## Cs₃FeO₄ [I4/mmm]
PET-OMat-S (machine-learned potential) results
unit cell volume: 387.1 Å³
number of atoms in the cell: 16

## Cs2NaYbCl6 [Fm-3m]
r²SCAN results
volume of the unit cell (40 atoms): 1207 Å³

## Sc₂CdS₄ thiospinel
GGA-PBEsol results
volume of the conventional unit cell: 1216 Å³
number of atoms in the cell: 56

## TlLu(CO₃)₂ [C2/c]
r²SCAN results
unit-cell volume (40 atoms): 560.8 Å³

## AgAlO₂ (silver aluminum oxide) [R-3m]
MACE-MPA-0 (machine-learned potential) results
cell volume (hexagonal axes, 12 atoms): 130.7 Å³

## CsPO₃ (caesium metaphosphate) [Pca2₁]
r²SCAN+rVV10 results
unit cell volume (20 atoms): 383.0 Å³
volume per atom: 19.15 Å³

## LuYOsAg [F-43m]
GGA-PBEsol results
unit cell volume: 318.9 Å³
number of formula units Z: 4
volume per atom: 19.93 Å³

## MgCdSe₂ [P3m1]
LDA results
unit cell volume: 107.1 Å³
number of formula units Z: 1
volume per atom: 26.77 Å³

## Rb5Hg2F12 [C2/m]
r²SCAN results
cell volume V (38 atoms): 771.4 Å³

## YMoF₆ [R-3]
r²SCANh results
volume of the conventional unit cell (hexagonal axes): 446.6 Å³
number of formula units Z: 3

## EuIr₂Ge₂ [Fmmm]
HSE results
conventional cell volume: 370.3 Å³
number of formula units Z: 4

## TiV₂O₆ [P2₁]
r²SCAN+U results
unit cell volume (18 atoms): 181.1 Å³

## Ag₄In₃Sn₂ [C2/m]
r²SCAN results
volume of the conventional unit cell (Z = 2): 416.2 Å³
volume per atom: 23.12 Å³

## AsOCl [C2]
r²SCAN+rVV10 results
volume of the conventional unit cell (Z = 4): 257.0 Å³

## PbSb2O6-type calcium metaantimonate
PET-OMAD-S (machine-learned potential) results
unit cell volume: 120.8 Å³
number of formula units Z: 1

## K₄U₃PuO₁₂ [C2/m]
r²SCAN+U results
unit-cell volume (Z = 2): 640.8 Å³
volume per atom: 16.02 Å³

## TiVS₂ [P312]
r²SCAN results
conventional cell volume (12 atoms): 168.9 Å³

## LaScCu₂ [P4/mmm]
r²SCAN results
cell volume (Z = 1): 80.56 Å³

## SrOsIrSe6 [P312]
GGA-PBEsol results
cell volume (Z = 1): 207.7 Å³

## SrCu2O2 [I41/amd]
r²SCANh results
unit cell volume: 291.0 Å³
number of formula units Z: 4
volume per atom: 14.55 Å³

## Ag₂PbSiS₂Se₂ [C2]
HSE results
unit cell volume: 391.6 Å³
number of atoms in the cell: 16

## TlBiTe₂ (thallium bismuth ditelluride) [C2/m]
rev-vdW-DF2 results
unit-cell volume (Z = 2): 289.4 Å³

## La₂Fe₉Co₃P₇ [P-6]
GGA-PBE results
conventional cell volume: 262.5 Å³
number of atoms in the cell: 21

## SrPdSi₂ [Cmcm]
HSE results
cell volume (16 atoms): 319.2 Å³